Simulation summary

Q: What does r2SCAN give for Na2B2Se7 (C2/c)?
A: The electron mass (at 13° from the normal to the bc plane) is 0.27 m_e, the electron mass (at 13° from c) is 1.1 m_e and the electron mass (along b) is 4.7 m_e.

Task: estimate the r2SCAN+U result for LiSr3MoO6 (C2/c).
Answer: electron mass (at 10° from the normal to the ab plane) 0.99 m_e, electron mass (at 10° from a) 1.6 m_e and electron mass (along b) 7.5 m_e

Task: estimate the r2SCAN result for Cu2(OH)3Cl (Pnma).
Answer: electron mass (along a) 2.3 m_e, electron mass (along c) 10 m_e and electron mass (along b) 37 m_e

Q: What does r2SCAN give for Tl2Te3O7 (P-1)?
A: The electron mass (at 11° from [01−1]) is 0.54 m_e, the electron mass (at 25° from [011]) is 0.76 m_e and the electron mass (at 17° from a) is 3.4 m_e.

Q: What does r2SCAN+U give for Cs2UTeI5 (I4mm)?
A: The electron mass (in the ab plane) is 3.5 m_e and the electron mass (along c) is 18 m_e.

Q: What does r2SCAN+rVV10 give for C16H15FN2Pd (C2/c)?
A: The electron mass (at 9° from the normal to the bc plane) is 8.2 m_e, the electron mass (at 9° from c) is 11 m_e and the electron mass (along b) is 12 m_e.

Task: estimate the r2SCAN result for Fr2RuO2F4 (C2/m).
Answer: electron mass (along b) 2.4 m_e and electron mass (at 8° from c) 21 m_e

Q: What does r2SCAN+rVV10 give for MgGa2TeSe6 (C2/c)?
A: The electron mass (along b) is 0.27 m_e, the electron mass (at 12° from [10−1]) is 0.62 m_e and the electron mass (at 22° from [101]) is 1.6 m_e.

Q: What does r2SCAN+rVV10 give for Cs4CuAgAs2 (C2/m)?
A: The electron mass (at 6° from the normal to the bc plane) is 0.33 m_e, the electron mass (at 6° from c) is 0.42 m_e and the electron mass (along b) is 0.54 m_e.

Measurements on SnSe2 (P-3m1) find an electron mass of 0.4 m_e (single crystal, effective mass, n-type, uncertainty 0.2). Measurements on SnSe2 (trigonal, P-3m1) find an electron mass of 0.4 m_e.
Q: What does r2SCAN+rVV10 give for SnSe2 (R-3m)?
A: The electron mass (in the ab plane) is 0.30 m_e and the electron mass (along c) is 0.45 m_e.

Task: estimate the r2SCAN result for K4IrO4 (C2/m).
Answer: electron mass (at 22° from the normal to the ab plane) 12 m_e and electron mass (along b) 25 m_e

Q: What does r2SCAN+rVV10 give for AcNpN2I (P21/m)?
A: The electron mass (along c) is 7.0 m_e and the electron mass (along b) is 8.0 m_e.

Task: estimate the r2SCAN+rVV10 result for Ba2H2O (Ibam).
Answer: electron mass (along b) 0.45 m_e, electron mass (along c) 0.74 m_e and electron mass (along a) 0.92 m_e

Task: estimate the r2SCAN+rVV10 result for Nb6SI9 (P-1).
Answer: electron mass (at 9° from [111]) 5.0 m_e and electron mass (at 12° from a) 23 m_e

Q: What does r2SCAN+U+rVV10 give for RbAgFeCl5 (C2/c)?
A: The electron mass (along b) is 24 m_e and the electron mass (at 10° from the normal to the ab plane) is 28 m_e.

Task: estimate the r2SCAN+rVV10 result for C18H18Eu2N2O22 (P-1).
Answer: electron mass (at 3° from b) 9.3 m_e

Q: What does r2SCAN give for Ca2MnN2 (C2/m)?
A: The electron mass (along b) is 0.29 m_e, the electron mass (at 2° from a) is 1.6 m_e and the electron mass (at 2° from the normal to the ab plane) is 7.8 m_e.

Q: What does r2SCAN give for TlMn(SeO4)2 (C2/m)?
A: The electron mass (along b) is 0.89 m_e.

Task: estimate the r2SCAN result for Ag3OsBr2F6 (C2/m).
Answer: electron mass (at 14° from [101]) 29 m_e

Q: What does r2SCAN+rVV10 give for Rb2Hg3Se4 (Ibam)?
A: The electron mass (along c) is 0.16 m_e, the electron mass (along a) is 0.25 m_e and the electron mass (along b) is 0.31 m_e.

Task: estimate the r2SCAN+rVV10 result for KPbAsCl6 (P312).
Answer: electron mass (in the ab plane) 0.79 m_e and electron mass (along c) 1.3 m_e

Task: estimate the r2SCAN+U result for LaMoO4 (Cmcm).
Answer: electron mass (along a) 0.92 m_e, electron mass (along b) 9.2 m_e and electron mass (along c) 22 m_e

Q: What does r2SCAN+rVV10 give for C4H14Cl2N2 (P21/c)?
A: The electron mass (at 23° from the normal to the bc plane) is 0.78 m_e, the electron mass (along [10−1]) is 1.2 m_e and the electron mass (along b) is 2.0 m_e.

Task: estimate the r2SCAN+rVV10 result for AgGaTeS (Cc).
Answer: electron mass (at 3° from the normal to the ab plane) 0.13 m_e, electron mass (at 3° from a) 0.14 m_e and electron mass (along b) 0.15 m_e

Task: estimate the r2SCAN+U result for NaBa2Ni3O6 (C2/m).
Answer: electron mass (along b) 22 m_e, electron mass (at 15° from a) 26 m_e and electron mass (at 15° from the normal to the ab plane) 26 m_e

Q: What does r2SCAN give for SrBe3O4 (P-62c)?
A: The electron mass (in the ab plane) is 0.48 m_e and the electron mass (along c) is 0.61 m_e.

Q: What does r2SCAN give for K3VO(CO3)(O2)2 (Cm)?
A: The electron mass (at 13° from c) is 11 m_e, the electron mass (along b) is 16 m_e and the electron mass (at 13° from the normal to the bc plane) is 27 m_e.

Q: What does r2SCAN+rVV10 give for C13H12AlCl3N2 (P-1)?
A: The electron mass (at 11° from the normal to the ac plane) is 2.5 m_e, the electron mass (at 19° from a) is 7.2 m_e and the electron mass (at 10° from [101]) is 22 m_e.

Q: What does r2SCAN+rVV10 give for KAl2(PO4)2(OH)·4H2O (Pba2)?
A: The electron mass (along c) is 0.54 m_e, the electron mass (along b) is 0.54 m_e and the electron mass (along a) is 0.56 m_e.

Q: What does r2SCAN+rVV10 give for Hg2Br3F (C2/m)?
A: The electron mass (at 7° from a) is 0.30 m_e and the electron mass (across that direction) is 0.52 m_e.

Q: What does r2SCAN give for NaSnVO5 (C2/c)?
A: The electron mass (at 6° from c) is 0.95 m_e, the electron mass (along b) is 1.2 m_e and the electron mass (at 6° from the normal to the bc plane) is 1.9 m_e.

Task: estimate the r2SCAN+rVV10 result for Y(SH)2I (P21/m).
Answer: electron mass (along b) 0.45 m_e, electron mass (at 12° from [10−1]) 1.0 m_e and electron mass (at 11° from [101]) 1.4 m_e